DFT results

Crystal & Method & Remark & Result & experimental value \\
\hline
cubic Laves phase YRh$_2$(110) on top of orthorhombic inverse perovskite Sr$_3$SiO(100) & r²SCAN+rVV10 & this method failed a lab check: work of separation & work of separation 2.12 J/m² & - \\
cubic Sc$_3$InN(110) on top of tetragonal Pr$_2$O$_2$Te(103) & r²SCAN+rVV10 & this method failed a lab check: work of separation & work of separation 1.36 J/m² & - \\
I4/mcm W5Si3(101) on P63/mmc Ti2AlC(0001) & r²SCAN+rVV10 & - & work of separation 4.63 J/m²; shortest distance across 2.47 Å; contact potential 0.00 eV & - \\
t-ZrO$_2$(100) on top of corundum-type Cr$_2$O$_3$(01$\bar{1}$2), coincidence cell 2 & r²SCAN+rVV10 & - & work of separation 2.14 J/m²; shortest distance across 1.94 Å; interface dipole -0.858 eV & - \\
Ibam SiSe2(100) on Pbcm CaNb2O4(010) & r²SCAN+rVV10 & - & work of separation 0.46 J/m²; shortest distance across 3.02 Å; interface dipole 1.54 eV & - \\
cubic BaMoO$_3$(110) on top of cubic BP(110) & r²SCAN+rVV10 & this method failed a lab check: work of separation & work of separation 1.66 J/m² & - \\
Pm-3m NbO(110) on Fddd InOF(101) & r²SCAN+rVV10 & this method failed a lab check: work of separation & work of separation 2.13 J/m² & - \\
B2 ThTe(110) on top of CsCl-type HoRh(110) & r²SCAN+rVV10 & - & work of separation 2.16 J/m²; shortest distance across 2.67 Å; contact potential -1.15 eV & - \\
hexagonal AgCoO$_2$(10$\bar{1}$0) on top of cubic BaSnO$_3$(110) & r²SCAN+rVV10 & - & work of separation 1.09 J/m²; shortest distance across 1.95 Å; interface dipole 0.339 eV & - \\
gallium phosphide (110) (F$\bar{4}$3m)/lanthanum chromite (001) (Pnma) junction & r²SCAN+rVV10 & - & work of separation 1.49 J/m²; shortest distance across 1.96 Å; interface dipole 1.48 eV & - \\
P21/m MoTe2(001) on R-3m YOF(01-12) & r²SCAN+rVV10 & this method failed a lab check: work of separation & work of separation 0.32 J/m² & - \\
hexagonal Na$_3$As(0001) on top of cubic Xe(111) & r²SCAN+rVV10 & - & work of separation 0.123 J/m²; shortest distance across 3.47 Å; interface dipole 0.153 eV & - \\
tetragonal Sn(101) on top of orthorhombic Ru$_2$Si(010) & r²SCAN+rVV10 & - & work of separation 2.60 J/m²; shortest distance across 2.59 Å; contact potential -0.562 eV & - \\
tetragonal SrS$_2$(112) on top of orthorhombic CaSnO$_3$(010) & r²SCAN+rVV10 & - & work of separation 1.22 J/m²; shortest distance across 2.46 Å; interface dipole -0.0660 eV & - \\
tetragonal Dy$_2$O$_2$Te(101) on top of rhombohedral AgInO$_2$(11$\bar{2}$0) & r²SCAN+rVV10 & - & work of separation 1.30 J/m²; shortest distance across 2.19 Å; interface dipole -1.67 eV & - \\
cubic K$_2$Se(110) on top of cubic RbH(100) & r²SCAN+rVV10 & - & work of separation 0.23 J/m²; shortest distance across 2.80 Å; interface dipole 0.62 eV & - \\
Pm-3m ThTe(110) on Fm-3m MgO(100) & r²SCAN+rVV10 & this method failed a lab check: work of separation & work of separation 0.661 J/m² & - \\
F-43m SiGe(110) on P-4m2 HgCdTe2(100) [zincblende (110)] & r²SCAN+rVV10 & - & work of separation 1.22 J/m²; shortest distance across 2.48 Å & - \\
Ni(111) on TiO2(101) (anatase structure) & r²SCAN+rVV10 & this method failed a lab check: a work of adhesion's change between two substrates & work of separation 1.12 J/m²; work of adhesion (at most twice the metal's surface energy) 1.12 J/m²; contact angle 123 degrees & Ni on TiO2: work of adhesion 1.76 J/m² (liquid metal, sessile drop) \\
cubic VN(100) on top of CsCl-type HoMg(100) & r²SCAN+rVV10 & - & work of separation 2.61 J/m²; shortest distance across 2.22 Å; contact potential 0.526 eV & - \\
tetragonal AgIn$_5$Se$_8$(001) on top of tetragonal CdSnP$_2$(100) & r²SCAN+rVV10 & - & work of separation 0.352 J/m²; shortest distance across 2.66 Å; interface dipole 0.100 eV & - \\
rhombohedral KNdTe$_2$(10$\bar{1}$1) on top of rhombohedral InSe(0001), coincidence cell 2 & r²SCAN+rVV10 & - & work of separation 0.200 J/m²; shortest distance across 3.29 Å; interface dipole -0.458 eV & - \\
cubic HgF$_2$(111) on top of cubic GaAs(111)B, coincidence cell 2 & r²SCAN+rVV10 & - & work of separation 1.97 J/m²; shortest distance across 1.87 Å; interface dipole 1.31 eV & - \\
rhombohedral Bi$_2$Se$_3$(0001) on top of zircon-type CaCrO$_4$(100) & r²SCAN+rVV10 & - & work of separation 0.279 J/m²; shortest distance across 2.98 Å; interface dipole -0.0613 eV & - \\